Simulation summary

Calculations on tetragonal CaPdPtGe2 (I-4m2, No. 119) with PBEsol yield a volume of 18.4 Å³/atom.

Calculations on the silicon-strontium pair (Si_Hf–Sr_Hf) in orthorhombic HfO2 (Pca21, No. 29) with HSE06 (remark: the host may rearrange around Si_Hf–Sr_Hf(0)) yield a transition level above valence band (0/-2) of 1.63 eV and a transition level below conduction band (0/-2) of 4.46 eV.

Calculations on tetragonal La2HfRh4Sn3 (P-4m2, No. 115) with r²SCAN yield an energy of formation of -0.84 eV/atom.

Calculations on Fr5NbS4Cl2 (Amm2) with r²SCAN+rVV10 yield a quadrupole coupling size (Cl) of 2.54 MHz and a highest NQR line (Cl) of 1.27 MHz.

Calculations on Cl on O's site in Ti2O(PO4)2 (P-1) (site 2i at 0.13 0.78 0.98, in the growth that favours it most) with r²SCAN with HSE06 band edges (remark: further charges may be stable) yield a formation energy with Fermi level in mid gap of -0.08 eV.

Calculations on monoclinic La4Rh2Au5 (P2/m, No. 10) with r²SCAN yield a theoretical band gap of 0.00 eV.

Calculations on CaLa2CoNi (Pm) with vdW-DF-cx yield a density of states within about 0.4 eV of the Fermi level of 1.035 states/eV per atom.

With HSE06 + SOC, we obtain for monoclinic Sr3Ga2P4 (C2/c, No. 15) a undoped conductivity over relaxation time (best conducting, 900 K) of 0.00015 ×10¹⁸ per Ω m s, a undoped conductivity over relaxation time (second, 900 K) of 8.3e-05 ×10¹⁸ per Ω m s and a undoped conductivity over relaxation time (third, 900 K) of 6.3e-05 ×10¹⁸ per Ω m s.

Calculations on rhombohedral K3Ir2O6 (R-3, No. 148) with r²SCAN yield a hole mass (along c) of 0.41 m_e.

With r²SCAN, we obtain for SmZrF7 (P21/c) (at 300 K) a frequency below which heat is carried (50%) of 38 cm-1 and a frequency below which heat is carried (90%) of 115 cm-1.

Calculations on Suzuki-type Li6VCl8 with r²SCAN+U yield a mean Bader charge (Li) of 0.92 e, a mean Bader charge (V) of 1.43 e and a mean Bader charge (Cl) of -0.87 e.

Calculations on tetragonal LiCuGa2Se4 (I-42m, No. 121) (ε = +1% along [100], all other strain components zero) with r²SCAN yield a lowest optical phonon at the zone centre (negative if imaginary) of 71.45 cm⁻¹.